| crystal | space group | system | theory | remark | result |
|---|---|---|---|---|---|
| BaCa2PSb | P4mm, no. 99 | temperature: 600 K | r2SCAN+rVV10 | - | lattice heat conductivity 1.2 W m⁻¹ K⁻¹; lattice contribution to thermal conductivity in the isotopically pure limit 1.2 W m⁻¹ K⁻¹; lattice contribution to the thermal conductivity with 100 nm grains 0.99 W m⁻¹ K⁻¹; lattice thermal diffusivity α_L 1.2 mm²/s; volumetric heat capacity at constant volume 1.08 MJ/(m³ K); anharmonic linewidth/frequency (heat-capacity-weighted, %) 5.1 |
| AlCuMg30O32 | P4/mmm, no. 123 | temperature: 300 K | DFT-r2SCAN | - | κ_L along a 22 W m⁻¹ K⁻¹; κ_L along b 22 W m⁻¹ K⁻¹; κ_L,c 20 W m⁻¹ K⁻¹ |
| GdKTe4 | P4/nbm, no. 125 | temperature: 300 K | r2SCAN+rVV10 | - | lattice heat conductivity 1.5 W m⁻¹ K⁻¹; lattice contribution to thermal conductivity in the isotopically pure limit 1.5 W m⁻¹ K⁻¹; lattice contribution to the thermal conductivity with 100 nm grains 1.1 W m⁻¹ K⁻¹; lattice thermal diffusivity α_L 1.2 mm²/s; volumetric heat capacity at constant volume 1.20 MJ/(m³ K); anharmonic linewidth/frequency (heat-capacity-weighted, %) 2.3 |
| MoO8P2 | C2/m, no. 12 | temperature: 300 K | r2SCAN+rVV10 | - | κ_L along a 1.6 W m⁻¹ K⁻¹; κ_L along b 8.0 W m⁻¹ K⁻¹; κ_L,c 6.0 W m⁻¹ K⁻¹ |
| ordered W0.5Mo0.5Te2 | P-6m2, no. 187 | temperature: 300 K | r2SCAN+rVV10 | - | κ_L along a 25 W m⁻¹ K⁻¹; κ_L along b 25 W m⁻¹ K⁻¹; κ_L,c 1.7 W m⁻¹ K⁻¹ |
| BaSiSr | Pnma, no. 62 | temperature: 600 K | DFT-r2SCAN | - | lattice heat conductivity 0.63 W m⁻¹ K⁻¹; lattice contribution to thermal conductivity in the isotopically pure limit 0.63 W m⁻¹ K⁻¹; lattice contribution to the thermal conductivity with 100 nm grains 0.56 W m⁻¹ K⁻¹; lattice thermal diffusivity α_L 0.55 mm²/s; volumetric heat capacity at constant volume 1.14 MJ/(m³ K); anharmonic linewidth/frequency (heat-capacity-weighted, %) 5.1 |
| IrLa6O12 | R-3, no. 148 | temperature: 600 K | DFT-r2SCAN | - | lattice heat conductivity 2.2 W m⁻¹ K⁻¹; lattice contribution to thermal conductivity in the isotopically pure limit 2.2 W m⁻¹ K⁻¹; lattice contribution to the thermal conductivity with 100 nm grains 1.8 W m⁻¹ K⁻¹; lattice thermal diffusivity α_L 0.91 mm²/s; volumetric heat capacity at constant volume 2.46 MJ/(m³ K); anharmonic linewidth/frequency (heat-capacity-weighted, %) 5.5 |
| D022 Al3Ti | I4/mmm, no. 139 | temperature: 600 K | DFT-r2SCAN | metallic, and in good metals electrons carry most of the heat; by r2SCAN, their part is 77 W/(m K) at 300 K; the lattice part leaves out scattering by electrons, so may be too high | κ_L along a 21 W m⁻¹ K⁻¹; κ_L along b 21 W m⁻¹ K⁻¹; κ_L,c 9.5 W m⁻¹ K⁻¹ |
| CeBS3 | Pna21 | at 300 K | DFT-r2SCAN | - | κ_L along a 1.0 W m⁻¹ K⁻¹; κ_L along b 1.2 W m⁻¹ K⁻¹; κ_L,c 1.9 W m⁻¹ K⁻¹ |
| GaGeHSr | P3m1, no. 156 | temperature: 300 K | DFT-r2SCAN | - | κ_L along a 9.9 W m⁻¹ K⁻¹; κ_L along b 9.9 W m⁻¹ K⁻¹; κ_L,c 6.1 W m⁻¹ K⁻¹ |
| HgLiO4P | P-421m, no. 113 | temperature: 600 K | r2SCAN+rVV10 | - | κ_L along a 2.8 W m⁻¹ K⁻¹; κ_L along b 2.8 W m⁻¹ K⁻¹; κ_L,c 1.1 W m⁻¹ K⁻¹ |
| GaCrF6 | R-3 | at 600 K | r2SCAN+U | - | lattice heat conductivity 6.3 W m⁻¹ K⁻¹; lattice contribution to thermal conductivity in the isotopically pure limit 6.3 W m⁻¹ K⁻¹; lattice contribution to the thermal conductivity with 100 nm grains 5.2 W m⁻¹ K⁻¹; lattice thermal diffusivity α_L 1.9 mm²/s; volumetric heat capacity at constant volume 3.35 MJ/(m³ K); anharmonic linewidth/frequency (heat-capacity-weighted, %) 3.8 |
| AgGaSeS | I212121 | at 300 K | DFT-r2SCAN | - | κ_L along a 0.60 W m⁻¹ K⁻¹; κ_L along b 0.64 W m⁻¹ K⁻¹; κ_L,c 0.55 W m⁻¹ K⁻¹ |